Cd4HgS5 [No. 160]
functional: r²SCAN
volume of the unit cell (hexagonal axes): 765.3 Å³
number of formula units Z: 3
volume per atom: 25.51 Å³

GaCdPdBa [No. 160]
functional: r²SCAN
volume of the unit cell (hexagonal axes): 318.2 Å³
number of formula units Z: 3

CdTiS3O12 [No. 161]
functional: r²SCAN
volume of the unit cell (hexagonal axes, 102 atoms): 1412 Å³

AuPt2Zn [I-4m2]
functional: SG4
volume of the unit cell (Z = 2): 120.9 Å³

Co2NiTa [No. 123]
functional: EAM (force field)
volume of the unit cell (Z = 1): 48.72 Å³

TiNiGe2 [Pmn21]
functional: GGA-PBEsol
volume of the unit cell (8 atoms): 114.5 Å³

MoLuO4Cl [No. 2]
functional: PET-OMat-S (machine-learned potential)
volume of the unit cell (Z = 2): 238.1 Å³

SnCSi2O8 [Immm]
functional: GGA-PBEsol
volume of the unit cell (24 atoms): 212.9 Å³